Ge<sub>2</sub>SiSn (P-4m2), 0.5 GPa / PBEsol on HSE06 bands + SOC / direction-averaged μ<sub>e</sub> at 300 K: 3206 cm²/(V s) / 300 K electron mobility parallel to the basal plane: 2910 cm²/(V s) / c-axis electron mobility μ<sub>n</sub> (300 K): 3799 cm²/(V s) / isotropically averaged hole mobility (T = 300 K): 3214 cm²/(V s) / basal-plane μ<sub>p</sub> at 300 K: 3385 cm²/(V s)
AgAsBa<sub>2</sub> (Fm-3m) / PBEsol on HSE06 bands + SOC / direction-averaged μ<sub>e</sub> at 300 K: 605.0 cm²/(V s) / isotropically averaged hole mobility (T = 300 K): 160.8 cm²/(V s)